Calculations on the (100) YbSb2S4 surface in Pnma, no. 62 (outermost layer S, subsurface YbS and Sb) with DFT-r2SCAN yield an electron work function of 5.39 eV.
With MS1, we obtain for the (100) surface of NbNiAl2 in I-4m2 (7.5 Å film) an electron work function of 3.98 eV.
With DFT-r2SCAN, we obtain for the (100) surface plane of cobalt zirconium germanide (Co2ZrGe2) in I4/mmm, no. 139 (t_film = 3.8 Å) an electron work function of 4.44 eV.
With DFT-r2SCAN, we obtain for the (112) surface plane of molybdenum cobalt boride (Mo2CoB2) in Immm, no. 71 (NSP calculation) an electron work function of 4.88 eV.
Calculations on the (001) surface plane of manganese tantalum selenide (MnTa2Se4) in C2/m, no. 12 (outermost layer Se, subsurface Ta) with DFT-r2SCAN yield an electron work function of 5.76 eV.
With DFT (LDA), we obtain for the (110) surface plane of Ru-Ir-Ni-Al compound Ru4IrNiAl4 in P4mm, no. 99 (t_film = 6.2 Å) an electron work function of 5.16 eV.
Calculations on the (11-20) surface of ErRhSn in P-62m (ending in 2 Er over Sn) with DFT-r2SCAN yield an electron work function of 3.45 eV.
Calculations on the (110) Sc5SiTe4 surface in I4/m, no. 87 (outermost layer Te, subsurface Sc and Te) with DFT-r2SCAN yield an electron work function of 3.34 eV.
With DFT-r2SCAN, we obtain for the (10-11) surface of MoRu7 in P-6m2 (ending in 2 Ru over 2 Ru and 2 Ru) an electron work function of 4.64 eV.
Calculations on the (100) surface of Y3Ga9Al2 in Immm (ending in Y3Ga9Al2 over Y3Ga9Al2) with DFT-r2SCAN yield an electron work function of 4.07 eV.
With DFT-r2SCAN, we obtain for a sheet of iron gallium sulfide (Fe2Ga2S5) in P6_3/mmc, no. 194 (1L) (remark: not the ground state) an electron work function of 4.16 eV.
With DFT (LDA), we obtain for a sheet of FeNiSe4 in C2/m (2 layers) an electron work function of 5.38 eV.
With DFT-r2SCAN, we obtain for the (100) surface plane of strontium technetium oxide (Sr4Tc5O15) in P4/m, no. 83 an electron work function of 4.49 eV.
With DFT-r2SCAN, we obtain for the (013) surface plane of tantalum cobalt silicide (TaCoSi) in Pnma, no. 62 (NSP calculation) an electron work function of 4.48 eV.
With DFT-r2SCAN, we obtain for the (111) surface of SrPtSi in P213 (ending in 3 Sr over 3 Pt) an electron work function of 2.39 eV.
Calculations on the (10-12) hexagonal ZrP surface in P6_3/mmc, no. 194 with DFT-r2SCAN yield an electron work function of 3.18 eV.
With DFT-r2SCAN, we obtain for the (111) surface plane of Mg-Ta-Al compound Mg3Ta2Al18 in Fd-3m, no. 227 (outermost layer 3 Al, subsurface 3 Al and Mg) an electron work function of 4.17 eV.
With DFT-r2SCAN, we obtain for the (110) surface of Heusler TiCo2Al in Fm-3m (8.1 Å film) an electron work function of 4.48 eV.
Calculations on the (10-11) surface plane of vanadium nitride (VN) in P6_3/mmc, no. 194 with DFT-r2SCAN yield an electron work function of 4.67 eV. When VN (Fm-3m) is measured, the work function is 3.56 eV.
With DFT-r2SCAN, we obtain for the (101) surface plane of Ta-Pd compound Ta3Pd2 in I4/mmm, no. 139 (outermost layer Ta, subsurface Pd, Ta and Ta) an electron work function of 3.81 eV.
With DFT-r2SCAN, we obtain for the (001) surface plane of V-Cr-Mn compound V3CrMn4 in P4/mmm, no. 123 (outermost layer Mn, subsurface V, Mn, V, Mn and V) an electron work function of 3.86 eV.
With r2SCAN+rVV10, we obtain for the (010) surface plane of gold indium sulfide (AuIn4S3) in Pmmn, no. 59 (outermost layer half a plane of In, subsurface AuIn2S) an electron work function of 4.08 eV.
With DFT-r2SCAN, we obtain for the (001) surface plane of Rh-Cu-Ga compound RhCuGa2 in Cmme, no. 67 (outermost layer 2 Cu, subsurface Ga) an electron work function of 4.44 eV.
Calculations on the (111) surface plane of gadolinium scandium oxide (Gd3ScO) in Pm-3m, no. 221 (outermost layer O, subsurface Gd3Sc) with DFT-r2SCAN yield an electron work function of 3.43 eV.